First-principles data

DFT-LDA gives TeMoO₆ [No. 123] (remark: doubtful) a density of states within about 0.2 eV of the Fermi energy of 0.134 states/eV per atom. DFT (PBE) predicts that the Ru-Ir-Cu-Al compound RuIrCuAl [No. 99] has a density of states within about 0.2 eV of the Fermi energy of 0.903 states/eV per atom and a ⟨v_F⟩ of 2.649 10⁵ m/s.